Simulation summary

According to r2SCAN meta-GGA, cubic Mg₃ZnO₄ (space group P4̄3m) (at 600 K) has a cubic forces at classical thermal displacements percent of harmonic of 26, a four phonon percent of heat carrying phonons scattering of 9 and a tunnelling percent of conductivity of 4. At the r2SCAN meta-GGA level, MgTiIrGa (space group F-43m) (at 300 K) shows a cubic forces at classical thermal displacements percent of harmonic of 16, a four phonon percent of heat carrying phonons scattering of 17 and a tunnelling percent of conductivity of 7. According to r2SCAN meta-GGA, monoclinic MgGa₂GeO₆ (space group C2/c) (at 300 K) has a cubic forces at classical thermal displacements percent of harmonic of 15, a four phonon percent of heat carrying phonons scattering of 8 and a tunnelling percent of conductivity of 18. According to r2SCAN+rVV10, orthorhombic GeAsS (space group Pnna) (at 300 K) has a cubic forces at classical thermal displacements percent of harmonic of 15, a four phonon percent of heat carrying phonons scattering of 9 and a tunnelling percent of conductivity of 2. According to r2SCAN meta-GGA, rhombohedral Sr₃Gd₄O₉ (space group R3) (at 300 K) has a cubic forces at classical thermal displacements percent of harmonic of 15, a four phonon percent of heat carrying phonons scattering of 11 and a tunnelling percent of conductivity of 25. At the r2SCAN+rVV10 level, Ba4Te3S (space group Pmmm) (at 300 K) shows a cubic forces at classical thermal displacements percent of harmonic of 20, a four phonon percent of heat carrying phonons scattering of 21 and a tunnelling percent of conductivity of 9. According to r2SCAN+rVV10, monoclinic BiCdSe₂I (space group C2/m) (at 300 K) has a cubic forces at classical thermal displacements percent of harmonic of 21, a four phonon percent of heat carrying phonons scattering of 12 and a tunnelling percent of conductivity of 25. According to r2SCAN meta-GGA, orthorhombic Sm(OH)₂Cl (space group Pnma) (at 300 K) has a cubic forces at classical thermal displacements percent of harmonic of 18. According to r2SCAN+U, eveite (Mn₂(AsO₄)(OH)) (at 300 K) has a cubic forces at classical thermal displacements percent of harmonic of 17. According to r2SCAN meta-GGA, rhombohedral Sr₆YGa(BO₃)₆ (space group R3̄) (at 600 K) has a cubic forces at classical thermal displacements percent of harmonic of 19, a four phonon percent of heat carrying phonons scattering of 16 and a tunnelling percent of conductivity of 41. At the r2SCAN meta-GGA level, monoclinic Cu₂In₂SeS₃ (space group C2) (at 300 K) shows a cubic forces at classical thermal displacements percent of harmonic of 23, a four phonon percent of heat carrying phonons scattering of 17 and a tunnelling percent of conductivity of 2. According to r2SCAN meta-GGA, orthorhombic Ho₂ZnS₄ (space group Pnma) (at 600 K) has a cubic forces at classical thermal displacements percent of harmonic of 28, a four phonon percent of heat carrying phonons scattering of 15 and a tunnelling percent of conductivity of 11. According to r2SCAN+U, trigonal YCoTeO₆ (space group P3̄1c) (at 600 K) has a cubic forces at classical thermal displacements percent of harmonic of 18, a four phonon percent of heat carrying phonons scattering of 5 and a tunnelling percent of conductivity of 6. At the r2SCAN meta-GGA level, monoclinic Zn₂Si₂SbAs₃ (space group C2) (at 600 K) shows a cubic forces at classical thermal displacements percent of harmonic of 24, a four phonon percent of heat carrying phonons scattering of 17 and a tunnelling percent of conductivity of 2. According to r2SCAN meta-GGA, orthorhombic ZrO₂ (space group Pnma) (at 600 K) has a cubic forces at classical thermal displacements percent of harmonic of 17, a four phonon percent of heat carrying phonons scattering of 8 and a tunnelling percent of conductivity of 10. According to r2SCAN+rVV10, rhombohedral CdAlBiTe (space group R3m) (at 300 K) has a cubic forces at classical thermal displacements percent of harmonic of 20, a four phonon percent of heat carrying phonons scattering of 28 and a tunnelling percent of conductivity of 1.